Calculated properties

Calculations on orthorhombic PdLi2H3 in Immm with PBEsol with the coupling to phonons yield a Sommerfeld coefficient γ of 3.00 mJ/(mol K²).
With r2SCAN meta-GGA, we obtain for monoclinic AuPtLa in C2/m a states at Fermi level with spin-orbit coupling of 0.53 per eV per atom.
Calculations on fluorine replacing sulfur in hexagonal AlZnLa3S7 in P63 (multiplicity 6, Wyckoff letter c, fractional position 0.1, 0.58, 0.27) with r2SCAN with HSE06 band edges yield a unpaired electrons (charge +1) of 0.00, a unpaired electrons (charge 0) of 1 and a unpaired electrons (charge -1) of 0.00.
Calculations on Ta vacancy in LaTa3O9 in C2/m (site 4i at 0.42 0 0.26) with HSE06 hybrid DFT (remark: further charges may be stable) yield a transition level below conduction band (+3/+2) of 2.46 eV, a transition level above valence band (+2/-1) of 1.39 eV, a transition level below conduction band (+2/-1) of 2.40 eV, a transition level above valence band (-1/-5) of 1.78 eV and a transition level below conduction band (-1/-5) of 2.01 eV.
With PET-OMAD-S+D3(BJ) (machine-learned potential), we obtain for rhombohedral PtSnTiS6 in R3 (ε_biax = +2% in the (0001) plane) (remark: doubtful: it relaxed to a cell whose proportions differ from the given one's by over 8%) an energy relative to the unstrained cell of 5.811 meV/atom and a mean in-plane stress, positive in tension of 2.494 GPa.
Calculations on MnGa2Al6 in P-62m with r2SCAN meta-GGA yield a net moment of 0.30 μB/atom.
With strained cells' levels (r2SCAN, without spin-orbit coupling), we obtain for BaTe3O7 in P21/c an electrons' deformation potential of 0.4 eV.
Calculations on monoclinic PbCo2H3P3O9 in Cm with HSE06 hybrid DFT yield a calculated band gap of 4.51 eV.
With r2SCAN+rVV10, we obtain for cubic TiRu(111)/hexagonal LaSeF(0001) (remark: this method failed a lab check: work of separation) a work of separation of 2.03 J/m².
With r2SCAN meta-GGA, we obtain for orthorhombic Mg2OS in Pmmn (temp. 600 K) a lattice thermal conductivity of 4.4 W/(m K), an isotopically pure lattice thermal conductivity of 4.4 W/(m K), a lattice thermal conductivity in 100 nm grains of 3.8 W/(m K), a lattice thermal diffusivity of 1.5 mm²/s, an isochoric heat capacity of 2.83 MJ/(m³ K) and a heat capacity weighted anharmonic linewidth percent of frequency of 4.3.
With HSE06 hybrid DFT, we obtain for monoclinic PdCa2K3O6 in C2/m a calculated least direct gap of 0.74 eV.
With r2SCAN + SOC, we obtain for holes in the valence band of tetragonal niobium dioxide in I41/a (remark: The undoped crystal's own electrons and holes change the coefficient by 10 μV/K or more up to 10¹⁹ per cm³ at 600 K and up to 10²⁰ at 900 K, and the second set's often at heavier doping and lower temperature too. Those values, of which some even have their sign reversed, hang on the gap, and on giving electrons and holes the same relaxation time. r2SCAN usually makes a gap too narrow. HSE06 gives these bands a gap of 1.27 eV) a Seebeck coefficient at 300 K (doping 1e+18 per cm³) of 729 μV/K, a Seebeck coefficient at 300 K (doping 1e+19 per cm³) of 531 μV/K, a Seebeck coefficient at 300 K (doping 1e+20 per cm³) of 333 μV/K and a Seebeck coefficient at 300 K (doping 1e+21 per cm³) of 136 μV/K.
With r2SCAN+rVV10 with HSE06 band edges, we obtain for a bismuth monovacancy in orthorhombic BiMgBa2Sb in Cmc21 (growth conditions giving the lowest defect formation energy) a formation energy with Fermi level at valence band top (charge +3) of 0.72 eV, a formation energy with Fermi level at valence band top (charge +2) of 0.16 eV, a formation energy with Fermi level at valence band top (charge +1) of 0.43 eV, a formation energy with Fermi level at valence band top (charge 0) of 1.34 eV and a formation energy with Fermi level at valence band top (charge -1) of 2.83 eV.
Calculations on tetragonal BeMgSi2As4 in I-4 (temperature: 900, bands: hse06, carriers: holes, doping: 19) with perturbation theory (r2SCAN) yield an electronic permittivity, as AMSET was given it of 9.4.
Calculations on tetragonal Rh6CoCr in P4/mmm with r2SCAN meta-GGA yield an electrons per atom (filled shells, Cr 3d) of 4.9, a band centre from the Fermi level (filled shells, Cr 3d) of -2.26 eV, an electrons per atom (filled shells, Co 3d) of 7.5, a band centre from the Fermi level (filled shells, Co 3d) of -2.92 eV, an electrons per atom (filled shells, Rh 4d) of 8.2 and a band centre from the Fermi level (filled shells, Rh 4d) of -3.01 eV.
With BEEF-vdW, we obtain for orthorhombic GaCrMgO4 in Imma (remark: not the ground state; doubtful: it includes the strain energy of another functional's geometry) an energy of formation of -2.25 eV/atom.
With r2SCAN meta-GGA, we obtain for monoclinic PdP4 in P21/c a nearest neighbours (P–P) of 2.21 Å and a nearest neighbours (Pd–P) of 2.44 Å.
With r2SCAN with HSE06 band edges, we obtain for Te on As's site in B6As in R-3m (remark: further charges may be stable) a zero phonon line (hole capture at charge 0) of 2.80 eV, a relaxation energy (hole capture at charge 0) of 0.27 eV, a mean phonon energy (hole capture at charge 0) of 44 meV, a lower bound on the Huang Rhys factor (hole capture at charge 0) of 6.2, a classical barrier to nonradiative capture (hole capture at charge 0) of 5.87 eV and an emission peak if radiative (hole capture at charge 0) of 2.52 eV.
With r2SCAN meta-GGA, we obtain for monoclinic FeSrBa2N3 in C2/m a density of 5.85 g/cm³, an energy above competing phases of 190 meV/atom and a cohesive energy of 4.13 eV/atom.
With HSE06 hybrid DFT, we obtain for hexagonal AlMo4TiC2 in P-6m2 a lowest optical phonon at the zone centre (negative if imaginary) of 52.02 cm⁻¹.
Calculations on Na2KPS4 in I-42m with PET-OMat-S (machine-learned potential) yield an energy of formation of -0.93 eV/atom.
With r2SCAN+U, we obtain for monoclinic MgCo2P2O8 in P21/c (temp. 300 K) a lattice thermal conductivity within one 100 nm grain (a) of 4.4 W/(m K), a lattice thermal conductivity within one 100 nm grain (b) of 2.8 W/(m K) and a lattice thermal conductivity within one 100 nm grain (c) of 4.0 W/(m K).
Calculations on the (101) surface of scheelite-type ScVO4 in I41/a (ending in O over O, V and O, from the bulk band edges) with HSE06 hybrid DFT yield a surface ionization energy of 10.29 eV.
Calculations on In4Hf3O12 in P-1 with HSE06 hybrid DFT yield an energy of formation of -2.52 eV/atom.
With GFN1-xTB (tight binding), we obtain for Ge5Si in P3m1 (-0.8% uniaxial strain along [0001]) a volume of 23.9 Å³/atom.
Calculations on orthorhombic BiGa5In4 in Pmmn with r2SCAN meta-GGA yield a volume of 23.6 Å³/atom.
Calculations on ScPu2Br6 in C2/m with r2SCAN+rVV10 shifted to the HSE06 gap yield a refractive index at 589 nm (along b) of 1.05, a refractive index at 589 nm (at 46° from c) of 0.89 and a refractive index at 589 nm (at 28° from a) of 2.12.
Calculations on tetragonal SnZrSc2 in P4/mmm with r2SCAN meta-GGA yield a wavelength (dip in reflectance) of 610 nm and a reflectance (dip in reflectance) of 41 %.
With r2SCAN+rVV10, we obtain for NaTcBr5 in C2/c an electrons per atom (filled shells, Tc 4d) of 5.3, a band centre from the valence band top (filled shells, Tc 4d) of -2.94 eV, an electrons per atom (filled shells, Br 4p) of 5.3 and a band centre from the valence band top (filled shells, Br 4p) of -2.15 eV.
Calculations on rhombohedral IrSm2K2O7 in R-3c (temp. 600 K) with r2SCAN meta-GGA yield a median free path (heat carriers) of 14 nm, a median speed (heat carriers) of 2.3 km/s and a median lifetime (heat carriers) of 5.4 ps.
With r2SCAN+U, we obtain for orthorhombic VCrO5 in Pnma a rms displacement along one axis at 298 K (Cr) of 0.079 Å, a rms displacement along one axis at 298 K (V) of 0.082 Å and a rms displacement along one axis at 298 K (O) of 0.114 Å.
Calculations on tetragonal PbPt6Ta in P4/mmm with HSE06 hybrid DFT yield a bulk modulus of 219 GPa.